Simulation summary

Co7Sn (space group Fm-3m) by PBEsol+DMFT => electronic heat capacity coefficient γ 121.92 mJ/(mol K²)
TaRu3 (space group P63/mmc) by PBEsol+DMFT => electronic heat capacity coefficient γ 14.288 mJ/(mol K²)
Co2Zn2Ga (space group P4/mbm), (100) surface, 8.8 Å film by PBEsol+DMFT => electronic heat capacity coefficient γ 23.360 mJ/(mol K²)
ZrNb2Si6 (space group C222) by PBEsol+DMFT => electronic heat capacity coefficient γ 4.950 mJ/(mol K²)
Y3TiB8 (space group P6/mmm) by PBEsol+DMFT => electronic heat capacity coefficient γ 11.59 mJ/(mol K²)
La2Ni3ZnSb4 (space group P-4m2), ε_[110] = +0.5%, uniaxial by PBEsol+DMFT => electronic heat capacity coefficient γ 10.01 mJ/(mol K²)
VW3N4 (space group Amm2), with the lattice vectors of TaW3N4 by PBEsol+DMFT => electronic heat capacity coefficient γ 13.072 mJ/(mol K²)
Pt2PdSe6 (space group P-31m), +2.25% [11-20]/[1-100] shear strain by PBEsol+DMFT => electronic heat capacity coefficient γ 5.121 mJ/(mol K²)
Ag2CuInS4 (space group I-42m), +1.6% biaxial strain parallel to (001), zero out-of-plane strain by PBEsol+DMFT => electronic heat capacity coefficient γ 17.656 mJ/(mol K²)
Ti6InBi (space group Pm-3) by PBEsol+DMFT => electronic heat capacity coefficient γ 42.000 mJ/(mol K²)
K2AgNiBr6 (space group R-3) by PBEsol+DMFT => electronic heat capacity coefficient γ 44.34 mJ/(mol K²)
MgRuO4 (space group Pnc2), +0.8% biaxial strain parallel to (001) by PBEsol+DMFT => electronic heat capacity coefficient γ 10.452 mJ/(mol K²)